Calculations on GeSeS (P21/c) with r2SCAN+rVV10 yield a volume of the conventional unit cell (48 atoms) of 1351 Å³ and a volume per atom of 28.14 Å³. Calculations on In3CdIr2Sr4 (Cm, No. 8) with HSE12s yield a volume of the conventional unit cell (20 atoms) of 582.8 Å³. With MACE-MPA-0 (machine-learned potential), we obtain for SnNi2 (P4/nmm, No. 129) a volume of the conventional unit cell of 88.12 Å³ and a number of atoms in the cell of 6. With GGA-PBE, we obtain for Li3RuNi3O8 (R-3m) a volume of the conventional unit cell (hexagonal axes) of 433.3 Å³ and a number of atoms in the cell of 45. With r2SCAN+rVV10, we obtain for TlRb3Cs2Cl6 (C2/m, No. 12) a volume of the conventional unit cell (24 atoms) of 878.9 Å³. Calculations on Zn2BeMgS4 (R3m, No. 160) with PET-OMat-S (machine-learned potential) yield a volume of the conventional unit cell (hexagonal axes, 24 atoms) of 466.8 Å³. Calculations on NbLuSr2O6 double perovskite with HSE yield a volume of the conventional unit cell of 274.8 Å³, a number of formula units Z of 2 and a volume per atom of 13.74 Å³. With r²SCAN, we obtain for TcMnAc2O6 (Pmna, No. 53) a volume of the conventional unit cell of 265.8 Å³ and a number of atoms in the cell of 20. Calculations on Ga2Ca3O6 (I4/mmm, No. 139) with MACE-MPA-0 (machine-learned potential) yield a volume of the conventional unit cell (22 atoms) of 281.2 Å³. Calculations on AlCo2ZrY (Imm2, No. 44) with r²SCAN yield a volume of the conventional unit cell (10 atoms) of 169.6 Å³. With r2SCANh, we obtain for HfGa24Ge5O48 (P2/m, No. 10) a volume of the conventional unit cell (Z = 1) of 849.4 Å³. With PET-OMat-S (machine-learned potential), we obtain for CaZrIr2 (P4/mmm) a volume of the conventional unit cell of 76.83 Å³ and a number of atoms in the cell of 4.